NbNaCl6 (space group P21/c, monoclinic)
functional: hybrid DFT (HSE06)
calculated monolayer bandgap Eg: 3.46 eV

SrFeC2O6 (space group P-1, triclinic)
functional: r2SCAN+U
volume: 11.8 Å3/atom

Np3NaK4O12 (space group Im-3m, cubic)
functional: DFT (r2SCAN)
modulus of rigidity: 42.6 GPa
tensile modulus: 109 GPa
negative ratio of transverse to axial strain: 0.28
density: 5.74 g/cm³
bulk modulus of elasticity: 82.0 GPa
universal elastic anisotropy index: 0.75

Cu5Ag2 (space group I4/mmm, tetragonal), initialized in the I4/mmm phase
functional: EAM (force field)
volume: 13.3 Å3/atom